According to r2SCAN+U shifted to the HSE06 gap, MgCeTlBr6 [No. 163] has an onset of direct absorption at 1 per μm of 5.59 eV, a theoretical onset above band gap of 1.08 eV, an onset of direct absorption at 10 per μm of 6.88 eV, a direct absorption at 589 nm of 0.00 per μm and an efficiency of an ideal solar cell 0.5 μm thick by direct absorption of 0.0 %.